First-principles data

| Formula | Theory | Cell volume (3 atoms) [Å³] |
|---|---|---|
| omega-phase Ti | rev-vdW-DF2 | 50.37 |